Simulation summary

C8H3F2NO (P212121, orthorhombic) / r²SCAN+rVV10 shifted to the HSE06 gap / refractive index along the a axis at 589 nm: 1.60 / refractive index along the b axis at 589 nm: 1.95 / refractive index n_c at 589 nm: 1.98